Calculated properties

orthorhombic Na8Sb2Po (Immm) by r2SCAN+rVV10 => calculated min. direct gap (incl. SOC) 0.66 eV
rhombohedral Hg2Zn3S2Te3 (R3m) by GGA-PBEsol (remark: without LO-TO splitting) => highest optical phonon frequency at Γ 313 cm⁻¹
triclinic Zn5Al4S11 (P1) by r²SCAN => formation enthalpy -1.10 eV atom⁻¹
orthorhombic Cd2HgZnTe4 (Amm2) by r²SCAN => average volume per atom 33.6 Å^3/atom